Formula  Space group  Method  Remark  Result
L10 PtFe  P4/mmm  MACE-MPA-0 (machine-learned potential)  not the ground state  cell volume V 28.16 Å³; number of atoms in the cell 2
Nb1 Ta2 W5  Cmmm  PET-OMAD-S (machine-learned potential)  -  cell volume V (Z = 4) 521.9 Å³
Mn2 O5 P1  C2/c  r²SCAN+U  -  cell volume V 369.6 Å³; number of atoms in the cell 32
Bi1 F3 In2 O3  Pnma  r²SCAN+rVV10  -  cell volume V (Z = 4) 511.6 Å³
Cu1 O6 S2 Sr1  C2/c  DFT-r2SCAN  -  cell volume V 539.2 Å³; number of atoms in the cell 40
CdTiO3  I4/mcm  DFT-PBEsol  -  cell volume V (20 atoms) 220.5 Å³
C1 Si7  P-43m  DFT-r2SCAN  -  cell volume V (8 atoms) 138.1 Å³
Mg1 Ru2 Sc3  P4/mmm  DFT-r2SCAN  -  cell volume V 113.4 Å³; number of atoms in the cell 6
Nb2CS MAX phase  -  DFT-PBEsol  -  cell volume V (Z = 2) 106.7 Å³; volume per atom 13.34 Å³
Cl4 O1 Rb1 Ta1  P4  r²SCAN+rVV10  -  cell volume V 183.8 Å³; number of formula units Z 1
ZrOSe  I-4m2  SevenNet-0 (machine-learned potential)  -  cell volume V 254.4 Å³; number of formula units Z 4
Pt1 Rh2 Sc3  P4/mmm  PET-MAD-S 1.6 (machine-learned potential)  -  cell volume V (Z = 1) 101.3 Å³